DFT results

[DFT (r2SCAN)] Au6InPd (P-6m2, No. 187): conventional cell volume (Z = 1) = 140.4 Å³
[MACE-MPA-0 (machine-learned potential)] La2NAs (P4/mmm): unit-cell volume = 97.88 Å³, number of atoms in the cell = 4
[DFT (r2SCAN)] ternary skutterudite Rh2Ge3S3 (R-3): unit cell volume (hexagonal axes) = 1725 Å³, number of formula units Z = 12
[DFT (PBEsol)] O8SiSn3 (P2, No. 3): cell volume V = 129.8 Å³, number of atoms in the cell = 12, volume per atom = 10.82 Å³
[r2SCAN+rVV10+SOC] SSeSn2 (C2/m, No. 12): cell volume = 406.5 Å³, number of formula units Z = 4
[DFT (r2SCAN)] Ba2LaZn6 (P6/mmm, No. 191): unit cell volume (Z = 1) = 235.5 Å³
[PET-OMat-S (machine-learned potential)] TiNiAl5 (P4/mmm): cell volume = 108.5 Å³, number of atoms in the cell = 7, volume per atom = 15.50 Å³
[rev-vdW-DF2] MoNbS3Se (P3m1, No. 156): volume of the conventional unit cell = 117.3 Å³, number of atoms in the cell = 6, volume per atom = 19.56 Å³